Computed values

α-CuGaO₂ by HSE06 with spin-orbit coupling -> spin splitting at the valence edge in HSE06 0.000 meV, Rashba coefficient of the valence edge in HSE06 0.00 eV Å, spin splitting at the conduction edge in HSE06 0.000 meV, Rashba coefficient of the conduction edge in HSE06 0.00 eV Å, valley splitting of the valence edge in HSE06 0.000 meV